DFT results

We ran r²SCAN on BaCaSi (P4/nmm) (at 300 K) and found that its lattice thermal conductivity (kL) is 2.4 W/mK, its phonon thermal conductivity of the isotopically pure crystal is 2.4 W/mK, its lattice thermal conductivity κL for 100 nm grains is 1.9 W/mK, its thermal diffusivity of the lattice is 2.0 mm²/s, its volumetric specific heat at constant volume is 1.17 MJ/(m³ K) and its anharmonic phonon line width in % of frequency (heat-capacity-weighted average) is 1.9.
We ran r²SCAN on trigonal Yb2O2S (P-3m1, trigonal) (at 600 K) and found that its κph ∥ a is 7.9 W/mK, its b-direction phonon thermal conductivity kph is 7.9 W/mK and its lattice thermal conductivity along the c axis is 4.4 W/mK.
When monoclinic Fe2Ge3O8 (C2/m, monoclinic) (at 300 K) is calculated with r²SCAN+U, the lattice thermal conductivity (kL) is 14 W/mK, the phonon thermal conductivity of the isotopically pure crystal is 14 W/mK, the lattice thermal conductivity κL for 100 nm grains is 7.7 W/mK, the thermal diffusivity of the lattice is 5.1 mm²/s, the volumetric specific heat at constant volume is 2.83 MJ/(m³ K) and the anharmonic phonon line width in % of frequency (heat-capacity-weighted average) is 1.6.
We ran r²SCAN on famatinite Cu3SbS4 (I-42m, tetragonal) (at 300 K) and found that its κph ∥ a is 7.1 W/mK, its b-direction phonon thermal conductivity kph is 7.1 W/mK and its lattice thermal conductivity along the c axis is 6.1 W/mK. In experiments on it, the thermal conductivity is 2.7 W/(m K) (famatinite, 300 K).
We ran r²SCAN+U on MnPdTeO6 (P-31c) (at 300 K) and found that its lattice thermal conductivity (kL) is 13 W/mK, its phonon thermal conductivity of the isotopically pure crystal is 13 W/mK, its lattice thermal conductivity κL for 100 nm grains is 7.6 W/mK, its thermal diffusivity of the lattice is 4.9 mm²/s, its volumetric specific heat at constant volume is 2.61 MJ/(m³ K) and its anharmonic phonon line width in % of frequency (heat-capacity-weighted average) is 0.79.
When monoclinic ZrSeS2 (P2_1/m, monoclinic) (at 300 K) is calculated with r²SCAN+rVV10, the κph ∥ a is 9.5 W/mK, the b-direction phonon thermal conductivity kph is 23 W/mK and the lattice thermal conductivity along the c axis is 1.7 W/mK.
We ran r²SCAN on orthorhombic InP4N7 (Pmn2_1, orthorhombic) (at 600 K) and found that its lattice thermal conductivity (kL) is 3.7 W/mK, its phonon thermal conductivity of the isotopically pure crystal is 3.7 W/mK, its lattice thermal conductivity κL for 100 nm grains is 3.5 W/mK, its thermal diffusivity of the lattice is 1.3 mm²/s, its volumetric specific heat at constant volume is 2.89 MJ/(m³ K) and its anharmonic phonon line width in % of frequency (heat-capacity-weighted average) is 2.3.
We ran r²SCAN+U on triclinic VPdF6 (P-1, triclinic) (at 300 K) and found that its lattice thermal conductivity (kL) is 5.2 W/mK, its phonon thermal conductivity of the isotopically pure crystal is 5.2 W/mK, its lattice thermal conductivity κL for 100 nm grains is 3.7 W/mK, its thermal diffusivity of the lattice is 1.9 mm²/s, its volumetric specific heat at constant volume is 2.67 MJ/(m³ K) and its anharmonic phonon line width in % of frequency (heat-capacity-weighted average) is 3.3.
We ran r²SCAN+U on monoclinic VZr2Ba3O9 (C2/m, monoclinic) (at 300 K) and found that its lattice thermal conductivity (kL) is 5.0 W/mK, its phonon thermal conductivity of the isotopically pure crystal is 5.0 W/mK, its lattice thermal conductivity κL for 100 nm grains is 3.9 W/mK, its thermal diffusivity of the lattice is 2.0 mm²/s, its volumetric specific heat at constant volume is 2.45 MJ/(m³ K) and its anharmonic phonon line width in % of frequency (heat-capacity-weighted average) is 2.6.
We ran r²SCAN on hexagonal CuCaAs (P6_3/mmc, hexagonal) (at 300 K) and found that its lattice thermal conductivity (kL) is 5.5 W/mK, its phonon thermal conductivity of the isotopically pure crystal is 5.6 W/mK, its lattice thermal conductivity κL for 100 nm grains is 3.9 W/mK, its thermal diffusivity of the lattice is 2.8 mm²/s, its volumetric specific heat at constant volume is 1.99 MJ/(m³ K) and its anharmonic phonon line width in % of frequency (heat-capacity-weighted average) is 1.4.
When Sr2La2O5 (Cmce) (at 300 K) is calculated with r²SCAN, the κph ∥ a is 2.3 W/mK, the b-direction phonon thermal conductivity kph is 1.9 W/mK and the lattice thermal conductivity along the c axis is 2.3 W/mK.
When orthorhombic WTaCa2N5 (Cmc2_1, orthorhombic) (at 300 K) is calculated with r²SCAN, the lattice thermal conductivity (kL) is 4.1 W/mK, the phonon thermal conductivity of the isotopically pure crystal is 4.1 W/mK, the lattice thermal conductivity κL for 100 nm grains is 3.3 W/mK, the thermal diffusivity of the lattice is 1.8 mm²/s, the volumetric specific heat at constant volume is 2.32 MJ/(m³ K) and the anharmonic phonon line width in % of frequency (heat-capacity-weighted average) is 2.6.
When monoclinic CuBaSi2P3 (P2_1/m, monoclinic) (at 600 K) is calculated with r²SCAN, the lattice thermal conductivity (kL) is 0.88 W/mK, the phonon thermal conductivity of the isotopically pure crystal is 0.88 W/mK, the lattice thermal conductivity κL for 100 nm grains is 0.77 W/mK, the thermal diffusivity of the lattice is 0.48 mm²/s, the volumetric specific heat at constant volume is 1.83 MJ/(m³ K) and the anharmonic phonon line width in % of frequency (heat-capacity-weighted average) is 4.0.
We ran r²SCAN+U on CoF2 (P42/mnm) (at 300 K) and found that its κph ∥ a is 8.6 W/mK, its b-direction phonon thermal conductivity kph is 8.6 W/mK and its lattice thermal conductivity along the c axis is 14 W/mK.
When Ca2TaWO6 (P21/c) (at 600 K) is calculated with r²SCAN+U, the lattice thermal conductivity (kL) is 3.2 W/mK, the phonon thermal conductivity of the isotopically pure crystal is 3.2 W/mK, the lattice thermal conductivity κL for 100 nm grains is 2.7 W/mK, the thermal diffusivity of the lattice is 1.0 mm²/s, the volumetric specific heat at constant volume is 3.16 MJ/(m³ K) and the anharmonic phonon line width in % of frequency (heat-capacity-weighted average) is 4.7.
When Ce3AlVS7 (P63) (at 600 K) is calculated with r²SCAN, the lattice thermal conductivity (kL) is 1.1 W/mK, the phonon thermal conductivity of the isotopically pure crystal is 1.1 W/mK, the lattice thermal conductivity κL for 100 nm grains is 0.91 W/mK, the thermal diffusivity of the lattice is 0.59 mm²/s, the volumetric specific heat at constant volume is 1.80 MJ/(m³ K) and the anharmonic phonon line width in % of frequency (heat-capacity-weighted average) is 3.6.
When Ga5P3Te3 (Pmm2) (at 300 K) is calculated with r²SCAN+rVV10, the κph ∥ a is 12 W/mK, the b-direction phonon thermal conductivity kph is 5.4 W/mK and the lattice thermal conductivity along the c axis is 5.6 W/mK.
When orthorhombic Sc2S3 (Pnma, orthorhombic) (at 600 K) is calculated with r²SCAN, the lattice thermal conductivity (kL) is 1.4 W/mK, the phonon thermal conductivity of the isotopically pure crystal is 1.4 W/mK, the lattice thermal conductivity κL for 100 nm grains is 1.3 W/mK, the thermal diffusivity of the lattice is 0.71 mm²/s, the volumetric specific heat at constant volume is 2.03 MJ/(m³ K) and the anharmonic phonon line width in % of frequency (heat-capacity-weighted average) is 7.4.
We ran r²SCAN on ErPO4 (I41/amd) (at 600 K) and found that its lattice thermal conductivity (kL) is 7.7 W/mK, its phonon thermal conductivity of the isotopically pure crystal is 7.7 W/mK, its lattice thermal conductivity κL for 100 nm grains is 5.3 W/mK, its thermal diffusivity of the lattice is 2.5 mm²/s, its volumetric specific heat at constant volume is 3.09 MJ/(m³ K) and its anharmonic phonon line width in % of frequency (heat-capacity-weighted average) is 2.3.
We ran r²SCAN+rVV10 on rhombohedral HfP2Se6 (R3, rhombohedral) (at 300 K) and found that its lattice thermal conductivity (kL) is 2.6 W/mK, its phonon thermal conductivity of the isotopically pure crystal is 2.6 W/mK, its lattice thermal conductivity κL for 100 nm grains is 1.6 W/mK, its thermal diffusivity of the lattice is 1.8 mm²/s, its volumetric specific heat at constant volume is 1.40 MJ/(m³ K) and its anharmonic phonon line width in % of frequency (heat-capacity-weighted average) is 1.2.
We ran r²SCAN on tetragonal Ac2SrH4S2 (I4/mmm, tetragonal) (at 300 K) and found that its lattice thermal conductivity (kL) is 8.2 W/mK, its phonon thermal conductivity of the isotopically pure crystal is 8.2 W/mK, its lattice thermal conductivity κL for 100 nm grains is 4.8 W/mK, its thermal diffusivity of the lattice is 5.5 mm²/s, its volumetric specific heat at constant volume is 1.47 MJ/(m³ K) and its anharmonic phonon line width in % of frequency (heat-capacity-weighted average) is 2.2.
We ran r²SCAN on Sr2MnN3 (P-1) (at 300 K) and found that its lattice thermal conductivity (kL) is 3.6 W/mK, its phonon thermal conductivity of the isotopically pure crystal is 3.6 W/mK, its lattice thermal conductivity κL for 100 nm grains is 2.6 W/mK, its thermal diffusivity of the lattice is 1.7 mm²/s, its volumetric specific heat at constant volume is 2.13 MJ/(m³ K) and its anharmonic phonon line width in % of frequency (heat-capacity-weighted average) is 2.1.
When wurtzite CoO (at 300 K) is calculated with r²SCAN+U, the κph ∥ a is 53 W/mK, the b-direction phonon thermal conductivity kph is 53 W/mK and the lattice thermal conductivity along the c axis is 60 W/mK.
We ran r²SCAN on kyawthuite (BiSbO4) (at 300 K) and found that its κph ∥ a is 5.5 W/mK, its b-direction phonon thermal conductivity kph is 3.8 W/mK and its lattice thermal conductivity along the c axis is 6.0 W/mK.